Calculated properties

Formula & Symmetry & Method & Result \\
\hline
KTlBa2I6 & R3 & r2SCAN+rVV10 & nearest-neighbour Ba–I distance 3.41 angstrom; nearest-neighbour K–I distance 3.44 angstrom; nearest-neighbour Tl–I distance 3.46 angstrom \\
Rb2Li2CeO4 & C2/m & r²SCAN & effective mass of electrons along the crystallographic b axis 12 m₀ \\